Task: estimate the r2SCAN+U+rVV10 result for FrMnCl3 [P6_3/mmc].
Answer: m_e* (DOS) 3.5 m₀, conduction band effective density of states N_c at 300 K 1.6e+20 cm^-3, ΔE to next CB (same spin) 0.14 eV, hole eff. mass 9.3 m₀, hole DOS effective mass 24 m₀ and VB effective density of states at 300 K 3e+21 cm^-3

Task: estimate the r2SCAN meta-GGA result for Sc8Fe2Al [C2/m].
Answer: electric field gradient V_zz at Fe 2.82 ×10²¹ V/m², Fe quadrupolar asymmetry parameter η_Q 0.35, electric field gradient V_zz at Al 1.31 ×10²¹ V/m², Al quadrupolar asymmetry parameter η_Q 0.30, Al quadrupolar coupling magnitude 4.65 MHz and maximum aluminum nuclear quadrupole resonance (NQR) frequency 1.37 MHz

Task: estimate the r2SCAN+U+rVV10 result for K2MgMnBr6 [P2_1/c].
Answer: energy above the convex hull 26 meV per atom and D_calc 3.73 g/cm3

Task: estimate the HSE06 hybrid DFT result for dicalcium ruthenate (Ca2RuO4) [I4/mmm].
Answer: theoretical band gap in one spin channel 1.87 eV

Q: What does DFT (PBEsol) give for CaNbP2 [R-3m]?
A: The lowest q = 0 optical phonon frequency ν_opt (minus sign if imaginary) is 156.9 1/cm.

Task: estimate the r2SCAN meta-GGA result for Hf2Rh2BiSb [Pm].
Answer: number of electrons in occupied 5d states per Hf atom 2.9, VBM-referenced center of mass of the occupied Hf 5d partial DOS -2.43 eV, number of electrons in occupied 4d states per Rh atom 8.4, VBM-referenced center of mass of the occupied Rh 4d partial DOS -2.94 eV, number of electrons in occupied 6s states per Bi atom 1.6 and VBM-referenced center of mass of the occupied Bi 6s partial DOS -11.70 eV

Q: What does r2SCAN meta-GGA give for CdOsO4 [Cmmm]?
A: The average volume per atom is 12 Å³ per atom.

Task: estimate the r2SCAN+rVV10 result for KYZnBr6 [P-31c].
Answer: energy separation between the two highest valence bands 0.00 eV

Task: estimate the r2SCAN+U result for CoSn2O5 [Cmcm].
Answer: mean net atomic charge of Co from Bader analysis 1.42 e, mean net atomic charge of Sn from Bader analysis 2.57 e and mean net atomic charge of O from Bader analysis -1.31 e

Task: estimate the r2SCAN meta-GGA result for Sr4RhPt [C2/c].
Answer: NN Sr–Rh separation 3.03 Å and NN Sr–Pt separation 3.08 Å

Task: estimate the G₀W₀@r2SCAN result for ordered Mg0.8Cd0.2Te [P3m1].
Answer: theoretical QP gap at the G0W0 level 3.00 eV

Q: What does r2SCAN meta-GGA give for K4IrO4 [C2/m]?
A: The bulk modulus B_0 is 34 GPa.